{"formula": "BeCdGe2As4", "sg": "I-4, no. 82", "xc": "DFT (r2SCAN)", "temperature derivative of the conduction band minimum energy at 300 K without thermal expansion [meV/K]": -0.16, "zero-point renormalization of the conduction band minimum at fixed lattice parameters [meV]": -23, "conduction band edge shift at 300 K (fixed lattice) [meV]": -56}
{"formula": "Cd8Te7Se", "sg": "F-43m", "xc": "DFT (r2SCAN)", "fixed-lattice dE_VBM/dT at 300 K [meV/K]": 0.17, "zero-point renormalization of the valence band maximum at fixed lattice parameters [meV]": 24, "electron–phonon renormalisation of the valence band maximum at 300 K with fixed lattice parameters [meV]": 63}
{"formula": "rutile GeO2", "xc": "DFT (r2SCAN)", "fixed-lattice dE_VBM/dT at 300 K [meV/K]": 0.17, "zero-point renormalization of the valence band maximum at fixed lattice parameters [meV]": 227, "electron–phonon renormalisation of the valence band maximum at 300 K with fixed lattice parameters [meV]": 248}
{"formula": "SrTiO3", "sg": "P2_1/m, no. 11", "xc": "DFT (r2SCAN)", "fixed-lattice dE_VBM/dT at 300 K [meV/K]": 0.51, "zero-point renormalization of the valence band maximum at fixed lattice parameters [meV]": 337, "electron–phonon renormalisation of the valence band maximum at 300 K with fixed lattice parameters [meV]": 423}
{"formula": "CuBS2", "sg": "I-42d, no. 122", "xc": "DFT (r2SCAN)", "fixed-lattice dE_VBM/dT at 300 K [meV/K]": -0.05, "zero-point renormalization of the valence band maximum at fixed lattice parameters [meV]": 18, "electron–phonon renormalisation of the valence band maximum at 300 K with fixed lattice parameters [meV]": 3}
{"formula": "MgCdSe2", "sg": "P3m1", "xc": "DFT (r2SCAN)", "fixed-lattice dE_VBM/dT at 300 K [meV/K]": 0.32, "zero-point renormalization of the valence band maximum at fixed lattice parameters [meV]": 53, "electron–phonon renormalisation of the valence band maximum at 300 K with fixed lattice parameters [meV]": 127}